Calculated properties

Crystal; Space group; Method; Remark; Net moment per formula unit [μB]
cubic LuEu4Hg24; I-43m; PBE+U; another spin order may be lower; 29.12
orthorhombic YSn2TaN4; Pbca; r²SCAN+rVV10; -; 0.00
pyrophanite (manganese(II) titanate); -; PBEsol; -; 0.00
monoclinic HfVSe4; P2/m; r²SCAN+D3(BJ); -; 1.14
tetragonal Fe3Pd2; P4/mmm; r2SCAN; the magnetic order is undecided; 9.34
tetragonal CaSnTeSe; P4/nmm; r²SCAN+rVV10; -; 0.00
rhombohedral Zn2CrAl3O8; R-3m; HSE06; other calculations of this phase find no net moment; 3.00
orthorhombic arsenic(III) chloride; Pnma; r²SCAN+D4; -; 0.00
hexagonal Sr7LaSi16; P6/mmm; r²SCAN+rVV10; -; 0.00
orthorhombic NaHf3N4; Cmmm; r2SCAN; -; 0.00
kotoite-type magnesium orthoborate; -; r2SCAN; -; 0.00
trigonal gadolinium scandate; P3m1; revPBE; another spin order may be lower; 7.0
CsTlCd3Te4; Ima2; r²SCAN+rVV10; -; 0.00
tetragonal MnFe3SiB4; P42mc; r2SCAN; -; 7.16
orthorhombic CsUTiTe5; Pmma; PBEsol; other calculations of this phase find no net moment; 1.80
trigonal CsPt2ScTe6; P-31m; r²SCAN+rVV10; -; 0.00